Simulation summary

Calculations on VReP₂ (P3̄m1) with SOGGA yield a theoretical E_gap of 0.00 eV.